hafnium cobalt nickel silicide Hf3Co2NiSi3 (P3m1) | r²SCAN | unit cell volume: 144.4 Å³ | number of atoms in the cell: 9
Y-Pt-In compound Y8PtIn3 (P63mc) | r²SCAN | unit cell volume: 672.0 Å³ | number of formula units Z: 2
Hg5Cd5Te2S8 (Pmc21) | r2SCAN+rVV10 | unit cell volume: 1076 Å³ | number of formula units Z: 2 | volume per atom: 26.90 Å³
VW2CN2 (Cm) | PET-MAD-S 1.6 (machine-learned potential) | unit cell volume: 117.4 Å³ | number of atoms in the cell: 12
V-Ni-Ir compound V3Ni2Ir (C2/m) | r²SCAN | unit cell volume (12 atoms): 148.1 Å³
MgScHf3TiTa2N10 (Cm) | r²SCAN | unit cell volume: 405.0 Å³ | number of formula units Z: 2
TiTaO4 (P21/c) | r2SCAN+U | unit cell volume (24 atoms): 304.3 Å³
Mn-Co-Zn-In compound Mn4Co8ZnIn3 (Pm-3m) | PBEsol | unit cell volume: 196.8 Å³ | number of formula units Z: 1
gallium silicide Ga2Si (Pmma) | r²SCAN | unit cell volume: 1462 Å³ | number of atoms in the cell: 78
Au2ZnGeTe4 (I-42m) | rev-vdW-DF2 | unit cell volume (Z = 2): 501.6 Å³
CuTe2Se2 (C2/c) | r2SCAN+rVV10 | unit cell volume (Z = 4): 518.8 Å³
AgCo3IrAl3 (P4mm) | r²SCAN | unit cell volume (8 atoms): 108.1 Å³